Ga3Ni8LiO16 (space group Pm) by r²SCAN+U => unit cell volume (Z = 1) 271.3 Å³
Al2Ga3SbAs4 (space group Cm) by r²SCAN+rVV10 => volume of the unit cell 474.0 Å³, number of formula units Z 2
titanium(IV) carbide (space group P63/mmc) by GGA-PBEsol => unit cell volume (4 atoms) 47.27 Å³
HfMgLi2O4 (space group Imm2) by r²SCAN => unit cell volume (Z = 2) 157.1 Å³, volume per atom 9.820 Å³
Na2TaNbO6 (space group R-3) by GGA-PBE => unit cell volume (hexagonal axes) 364.7 Å³, number of atoms in the cell 30
CdAu2Rb2 (space group P4/mbm) by r²SCAN => cell volume (10 atoms) 309.0 Å³, volume per atom 30.90 Å³
Hf3SiO8 (space group P2/m) by GGA-PBEsol (remark: doubtful) => unit-cell volume 134.6 Å³, number of atoms in the cell 12, volume per atom 11.22 Å³
Na2LiGe3SeS5 (space group P-1) by HSEsol => conventional cell volume 568.3 Å³, number of formula units Z 2
BaHN (space group I4mm) by OFR2 => unit cell volume 101.0 Å³, number of atoms in the cell 6, volume per atom 16.84 Å³
Ga2In3P3As2 (space group R3m) by GGA-PBE => unit-cell volume (hexagonal axes) 769.5 Å³, number of atoms in the cell 30
Au2In (space group Amm2) by GGA-PBE => unit cell volume 242.3 Å³, number of atoms in the cell 12
SnCSi (space group P3m1) by GGA-PBEsol => volume of the conventional unit cell (6 atoms) 101.0 Å³
TiHf2Sc3C4 (space group C2/m) by r²SCAN => conventional cell volume (40 atoms) 593.6 Å³
Mg2GeSiO6 (space group R3) by rigid-ion Morse (force field) => unit-cell volume (hexagonal axes) 287.4 Å³, number of formula units Z 3
Ag3Nb (space group P4/nmm) by GGA-PBEsol => unit cell volume (8 atoms) 134.4 Å³
Nb4Rh5In (space group P4/mmm) by r²SCAN => cell volume 158.2 Å³, number of atoms in the cell 10, volume per atom 15.82 Å³
Cr4Nb3TaB8 (space group Cm) by MACE-MPA-0 (machine-learned potential) => cell volume (32 atoms) 321.3 Å³
NiAlO5As (space group C2/c) by r²SCAN+U => volume of the conventional unit cell (32 atoms) 345.3 Å³
FeCo (space group Cmmm) by GGA-PBE => cell volume V 45.68 Å³, number of formula units Z 2, volume per atom 11.42 Å³
K3OI (space group Pm-3m) by sX-LDA => unit cell volume 137.4 Å³, number of atoms in the cell 5
HfSi2GeO8 (space group P-1) by GGA-PBEsol => unit cell volume (12 atoms) 111.4 Å³
wurtzite-derived cadmium germanium nitride by r²SCAN+rVV10 => unit cell volume (Z = 4) 208.2 Å³
NiNa2P2 (space group Cmcm) by r²SCAN => unit cell volume 384.8 Å³, number of formula units Z 4
CdSn2S3 (space group I4/mmm) by r²SCAN => conventional cell volume 284.1 Å³, number of formula units Z 2